At the r²SCAN, quasi-harmonic to first order, at constant pressure, with the electrons' part, if any level, rhombohedral ScTi3N4 (space group R-3m) shows a heat capacity at constant pressure at room temperature (r2SCAN) of 151.2 J/(mol K).
At the r²SCAN, quasi-harmonic to first order, at constant pressure, with the electrons' part, if any level, monoclinic TbMgB5O10 (space group P2_1/c) shows a heat capacity at constant pressure at room temperature (r2SCAN) of 231 J/(mol K).
At the r²SCAN, quasi-harmonic to first order, at constant pressure, with the electrons' part, if any level, monoclinic ZrSn3O8 (space group P2/c) shows a heat capacity at constant pressure at room temperature (r2SCAN) of 226 J/(mol K).
At the r²SCAN, quasi-harmonic to first order, at constant pressure, with the electrons' part, if any level, cubic Dy3Au3Sb4 (space group I-43d) shows a heat capacity at constant pressure at room temperature (r2SCAN) of 250 J/(mol K).